{"compound": "CsTl2TiBr8", "space_group": "No. 10", "method": "r2SCAN+rVV10", "E_form [eV/atom]": -1.25}